At the r²SCAN level, Sc4RhPd3 (space group P4/mmm) shows a cell volume of 140.3 Å³ and a number of formula units Z of 1.
According to r²SCAN, BiSbGeO5 (space group Cm) has a cell volume (Z = 4) of 465.1 Å³ and a volume per atom of 14.53 Å³.
According to BLYP, BeMnSeS (space group Pmm2) (remark: not the ground state) has a cell volume (4 atoms) of 81.39 Å³ and a volume per atom of 20.35 Å³.
At the PET-OMat-S (machine-learned potential) level, Co3Al4 (space group Cm) shows a cell volume (Z = 2) of 182.6 Å³.
According to GFN1-xTB (tight binding), ordered AlP0.5As0.5 (space group R3m) has a cell volume (hexagonal axes, 12 atoms) of 257.4 Å³.
According to GGA-PBEsol, La2MgCo2 (space group Cmmm) has a cell volume (10 atoms) of 229.9 Å³.
At the GGA-PBEsol level, ordered TaMo1.5W0.5 (space group Cmmm) shows a cell volume (12 atoms) of 192.5 Å³.
At the r²SCAN+rVV10 level, Pr3AsS5Cl2 (space group Cc) shows a cell volume (44 atoms) of 1065 Å³.
According to PET-OMat-S (machine-learned potential), Ta2WMo2C5 (space group P3m1) has a cell volume of 108.9 Å³ and a number of formula units Z of 1.
According to PBEsol+D3(BJ), CdHgZn4O6 (space group P3m1) has a cell volume of 155.7 Å³ and a number of formula units Z of 1.
At the r²SCAN level, LuCuTe2 (space group P3m1) shows a cell volume (4 atoms) of 109.4 Å³.
At the r²SCAN level, AgHg(CO3)F (space group P1) shows a cell volume (7 atoms) of 91.84 Å³ and a volume per atom of 13.12 Å³.
According to r²SCAN+rVV10, HfSnWSe6 (space group P-31m) has a cell volume of 447.5 Å³ and a number of atoms in the cell of 18.
According to r²SCAN, TiNiP (space group Pnma) has a cell volume (Z = 4) of 147.7 Å³ and a volume per atom of 12.31 Å³.
At the MS-B86bl level, MnPt6In (space group P4/mmm) shows a cell volume of 122.1 Å³ and a number of atoms in the cell of 8.
At the r²SCAN level, Nb5Ga2Sb (space group I4/mcm) shows a cell volume (Z = 4) of 565.1 Å³ and a volume per atom of 17.66 Å³.
According to r²SCAN+U, Ce7Ni2O16 (space group I4/mmm) has a cell volume of 645.5 Å³ and a number of formula units Z of 2.
According to MACE-MPA-0 (machine-learned potential), KLaZr2O6 (space group I-42m) has a cell volume (Z = 2) of 285.2 Å³.
According to PET-MAD-S 1.6 (machine-learned potential), TaS (space group R-3m) has a cell volume (hexagonal axes, 6 atoms) of 94.37 Å³ and a volume per atom of 15.73 Å³.
At the HISS level, Sc2Zn3Si (space group Fmmm) shows a cell volume (48 atoms) of 811.5 Å³ and a volume per atom of 16.91 Å³.
At the r²SCAN level, Mo4Fe (space group I4/m) shows a cell volume (10 atoms) of 150.4 Å³ and a volume per atom of 15.04 Å³.
According to MACE-MPA-0 (machine-learned potential), SiC (space group Cm) has a cell volume of 129.8 Å³ and a number of atoms in the cell of 12.
According to r²SCAN+D4, WO2Cl2 (space group Fmm2) has a cell volume (Z = 4) of 418.2 Å³.
At the r²SCAN+rVV10 level, cubic Laves phase LuIr2 shows a cell volume of 411.4 Å³, a number of formula units Z of 8 and a volume per atom of 17.14 Å³.
At the HSE level, Ba3EuTi4O10 (space group I4/mmm) shows a cell volume of 503.9 Å³, a number of formula units Z of 2 and a volume per atom of 14.00 Å³.
At the GGA-PBEsol level, GaInPAs (space group Pmm2) shows a cell volume of 95.79 Å³ and a number of formula units Z of 1.
At the DFT-LDA level, In2GaAlP4 (space group Pm) shows a cell volume of 178.5 Å³ and a number of formula units Z of 1.
At the GGA-PBEsol level, Pd3Ag3Sn2 (space group P-6m2) shows a cell volume (8 atoms) of 134.1 Å³.
At the optB88-vdW level, SnI2 (space group Pnma) shows a cell volume (Z = 4) of 486.4 Å³.
According to rVV10, Zr2Ti2Se3S5 (space group Cm) has a cell volume of 541.4 Å³ and a number of formula units Z of 2.
At the PET-MAD-S 1.6 (machine-learned potential) level, MoIr6Ga (space group P4/mmm) shows a cell volume (8 atoms) of 114.9 Å³.
At the GGA-PBE level, FeCoB2 (space group P21/m) shows a cell volume of 62.82 Å³ and a number of atoms in the cell of 8.